First-principles data

Calculations on Cu11Sb3 with 11/22 of the Cu sublattice occupied by Pt and 2/6 of the Sb sublattice by In with r2SCAN meta-GGA yield a ΔV/V on formation from the elements of -10.2 %, a heat of formation (ΔH_form) of -0.206 eV/atom and a ΔE vs. competing phases of 0.11 eV/atom.

With r2SCAN+rVV10, we obtain for La3BiO in Pm-3m a distance to the convex hull of 98 meV/atom, a cohesive energy of 5.33 eV/atom, a total density of states (TDOS) at EF of 1.01 per eV per atom, a band value of the electronic specific heat coefficient of 11.90 mJ/(mol K²), a theoretical density of 8.29 g cm⁻³ and an energy of formation including the spin-orbit interaction of -1.693 eV/atom.

Calculations on the HfCrP(001) surface in Pnma (11.2 Å thick film) with PBEsol+DMFT yield a linear specific heat coefficient γ of 12.126 mJ/(mol K²).

Calculations on CuAg14In in Amm2 with r2SCAN meta-GGA yield a distance to the convex hull of 25 meV/atom, a cohesive energy of 2.89 eV/atom, a total density of states (TDOS) at EF of 0.26 per eV per atom, a band value of the electronic specific heat coefficient of 9.6 mJ/(mol K²) and a theoretical density of 10.19 g cm⁻³.

Calculations on CaMgNiF6 in P-31c with r2SCAN+U yield a S_vib(50 K) of 10.8 J/(mol K), a S_vib(100 K) of 45.9 J/(mol K), a S_vib(200 K) of 127.8 J/(mol K), a S_vib(298 K) of 197.1 J/(mol K), a S_vib(600 K) of 340.2 J/(mol K) and a S_vib(1000 K) of 450.9 J/(mol K).

Calculations on RbBi2Br7 in P-1 with r2SCAN+rVV10 yield a Cv(50 K) of 160 J/(mol K), a Cv(100 K) of 216 J/(mol K), a Cv(200 K) of 240 J/(mol K), a Cv(298 K) of 245 J/(mol K), a Cv(600 K) of 248 J/(mol K) and a Cv(1000 K) of 249 J/(mol K).

With r2SCAN meta-GGA, we obtain for HfNb2P in Cmcm a distance to the convex hull of 1 meV/atom, a cohesive energy of 6.50 eV/atom, a total density of states (TDOS) at EF of 0.40 per eV per atom, a band value of the electronic specific heat coefficient of 3.76 mJ/(mol K²), a theoretical density of 9.41 g cm⁻³ and an energy of formation including the spin-orbit interaction of -0.847 eV/atom.

Calculations on Ca3Ag8In in R3m with r2SCAN meta-GGA yield a distance to the convex hull of 38 meV/atom, a cohesive energy of 2.87 eV/atom, a total density of states (TDOS) at EF of 0.40 per eV per atom, a band value of the electronic specific heat coefficient of 11.4 mJ/(mol K²) and a theoretical density of 7.15 g cm⁻³.

With r2SCAN meta-GGA, we obtain for Nd2O2Te in I4/mmm a Cv(50 K) of 36.5 J/(mol K), a Cv(100 K) of 65.5 J/(mol K), a Cv(200 K) of 95.5 J/(mol K), a Cv(298 K) of 108.5 J/(mol K), a Cv(600 K) of 120.0 J/(mol K) and a Cv(1000 K) of 123.0 J/(mol K).

With r2SCAN+rVV10, we obtain for AuSn2Se in R-3m a distance to the convex hull of 69 meV/atom, a cohesive energy of 3.60 eV/atom, a total density of states (TDOS) at EF of 0.42 per eV per atom, a band value of the electronic specific heat coefficient of 3.96 mJ/(mol K²), a theoretical density of 8.94 g cm⁻³ and an energy of formation including the spin-orbit interaction of -0.235 eV/atom.

Calculations on NbW2Mo in Immm with PBEsol+DMFT yield a linear specific heat coefficient γ of 3.992 mJ/(mol K²).

Calculations on Pd8Ge2Sb in C2/m with r2SCAN meta-GGA yield a distance to the convex hull of 13 meV/atom, a cohesive energy of 4.37 eV/atom, a total density of states (TDOS) at EF of 0.40 per eV per atom, a band value of the electronic specific heat coefficient of 10.3 mJ/(mol K²), a theoretical density of 10.73 g cm⁻³ and an energy of formation including the spin-orbit interaction of -0.442 eV/atom.

With r2SCAN meta-GGA, we obtain for crystalline PdPb2 a ΔV/V on formation from the elements of -8.22 %, a heat of formation (ΔH_form) of -64.2 kJ/mol, a ΔE vs. competing phases of -17.7 kJ/mol, a Young's modulus of elasticity of 54.2 GPa, a B of 74 GPa and a rigidity modulus of 20 GPa.

With r2SCAN+rVV10, we obtain for amorphous Hf58Al42 oxynitride with 7% N (remark: a learned potential made the glass) a vibrational entropy at 300 K of 2.10 k_B per atom and a zero-point energy of 76.6 meV/atom.

Calculations on Y3Mg2Pt3In in Amm2 with r2SCAN meta-GGA yield a distance to the convex hull of 5 meV/atom, a cohesive energy of 4.96 eV/atom, a total density of states (TDOS) at EF of 0.67 per eV per atom, a band value of the electronic specific heat coefficient of 14.31 mJ/(mol K²), a theoretical density of 8.75 g cm⁻³ and an energy of formation including the spin-orbit interaction of -1.032 eV/atom.

With r2SCAN meta-GGA, we obtain for LaRu2Si2 in I4/mmm a distance to the convex hull of 0.0 meV/atom, a cohesive energy of 6.12 eV/atom, a total density of states (TDOS) at EF of 0.37 per eV per atom, a band value of the electronic specific heat coefficient of 4.40 mJ/(mol K²) and a theoretical density of 7.38 g cm⁻³. In experiments on it, the Sommerfeld coefficient is 6.5 mJ/(mol K²) (ThCr2Si2 type).

With r2SCAN meta-GGA, we obtain for LiPuBi in P6_3/mmc a distance to the convex hull of 0.0 meV/atom, a cohesive energy of 3.07 eV/atom, a total density of states (TDOS) at EF of 1.01 per eV per atom, a band value of the electronic specific heat coefficient of 7.14 mJ/(mol K²), a theoretical density of 10.09 g cm⁻³ and an energy of formation including the spin-orbit interaction of -0.646 eV/atom.

Calculations on CdBeS2 in Pna2_1 with r2SCAN meta-GGA yield a Cv(50 K) of 20.0 J/(mol K), a Cv(100 K) of 41.6 J/(mol K), a Cv(200 K) of 70.8 J/(mol K), a Cv(298 K) of 83.6 J/(mol K), a Cv(600 K) of 95.2 J/(mol K) and a Cv(1000 K) of 98.0 J/(mol K).

With harmonic phonons in HSE06 (as a correction to r2SCAN's), we obtain for Ba6ZrO8 in Fm-3m a lattice vibrational entropy at 298 K from HSE06 harmonic phonons of 470 J/(mol K), a heat capacity at 298 K in the harmonic approximation (HSE06) of 336 J/(mol K), an ω_upper/ω_lower of the lowest phonon gap (HSE06, 1 if none) of 1.16, an ω_max(Γ) (HSE06, no LO-TO splitting) of 554 cm^-1, a wavenumber of the largest imaginary mode at the HSE06 level (written as negative, 0 if absent) of 0 cm^-1 and a minimum Γ-point optical mode frequency with the HSE06 hybrid functional (imaginary modes negative) of 25 cm^-1.

Calculations on SrLaZnRuO6 in Pc with r2SCAN meta-GGA yield a Cv(50 K) of 37 J/(mol K), a Cv(100 K) of 96 J/(mol K), a Cv(200 K) of 169 J/(mol K), a Cv(298 K) of 203 J/(mol K), a Cv(600 K) of 236 J/(mol K) and a Cv(1000 K) of 244 J/(mol K).

Calculations on C6O3N6 in P63/m with r2SCAN+rVV10 yield a S_vib(50 K) of 30 J/(mol K), a S_vib(100 K) of 80 J/(mol K), a S_vib(200 K) of 168 J/(mol K), a S_vib(298 K) of 242 J/(mol K), a S_vib(600 K) of 414 J/(mol K) and a S_vib(1000 K) of 572 J/(mol K).

With r2SCAN, quasi-harmonic to first order, at constant pressure, with the electrons' part, if any, we obtain for Zr6Ni20P13 in P-6 a CP (r²SCAN, T = 300 K) of 893 J/(mol K).

Calculations on Hf4CS5 in C2/m with r2SCAN meta-GGA yield a distance to the convex hull of 41 meV/atom, a cohesive energy of 6.42 eV/atom, a total density of states (TDOS) at EF of 0.30 per eV per atom, a band value of the electronic specific heat coefficient of 7.0 mJ/(mol K²), a theoretical density of 7.83 g cm⁻³ and an energy of formation including the spin-orbit interaction of -1.634 eV/atom.

With r2SCAN meta-GGA, we obtain for Ti2CoAl3 in P6_3/mmc a distance to the convex hull of 51 meV/atom, a cohesive energy of 4.61 eV/atom, a total density of states (TDOS) at EF of 0.44 per eV per atom, a band value of the electronic specific heat coefficient of 6.18 mJ/(mol K²) and a theoretical density of 4.42 g cm⁻³.

With r2SCAN meta-GGA, we obtain for ZrTiMoRh in P4mm a distance to the convex hull of 74 meV/atom, a cohesive energy of 5.83 eV/atom, a total density of states (TDOS) at EF of 0.85 per eV per atom, a band value of the electronic specific heat coefficient of 8.04 mJ/(mol K²) and a theoretical density of 8.43 g cm⁻³.

Calculations on Ta2NbAsP2 in Amm2 with PBEsol+DMFT yield a linear specific heat coefficient γ of 2.472 mJ/(mol K²).

With r2SCAN meta-GGA, we obtain for Sr2Ga7Si in P-4m2 a distance to the convex hull of 44 meV/atom, a cohesive energy of 3.23 eV/atom, a total density of states (TDOS) at EF of 0.20 per eV per atom, a band value of the electronic specific heat coefficient of 4.7 mJ/(mol K²) and a theoretical density of 5.51 g cm⁻³.

With r2SCAN meta-GGA, we obtain for Ba5SrCa5 in P-6m2 a distance to the convex hull of 75 meV/atom, a cohesive energy of 1.97 eV/atom, a total density of states (TDOS) at EF of 0.74 per eV per atom, a band value of the electronic specific heat coefficient of 19.2 mJ/(mol K²) and a theoretical density of 2.54 g cm⁻³.

With r2SCAN+rVV10, we obtain for CsRbVS3 in C2/m a S_vib(50 K) of 43.2 J/(mol K), a S_vib(100 K) of 98.4 J/(mol K), a S_vib(200 K) of 175.8 J/(mol K), a S_vib(298 K) of 228.0 J/(mol K), a S_vib(600 K) of 327.6 J/(mol K) and a S_vib(1000 K) of 402.6 J/(mol K).

Calculations on Co3Al2Ge in Cmmm (on the lattice of Co3Ga2Ge) with PBEsol+DMFT yield a linear specific heat coefficient γ of 31.902 mJ/(mol K²).

With r2SCAN meta-GGA, we obtain for Y2Ga12Al in P4/nbm a distance to the convex hull of 49 meV/atom, a cohesive energy of 3.33 eV/atom, a total density of states (TDOS) at EF of 0.17 per eV per atom, a band value of the electronic specific heat coefficient of 5.9 mJ/(mol K²) and a theoretical density of 6.08 g cm⁻³.

With r2SCAN meta-GGA, we obtain for CrMn22C6 in Fm-3m a distance to the convex hull of 111 meV/atom, a cohesive energy of 4.11 eV/atom, a total density of states (TDOS) at EF of 0.53 per eV per atom, a band value of the electronic specific heat coefficient of 36.2 mJ/(mol K²) and a theoretical density of 7.27 g cm⁻³.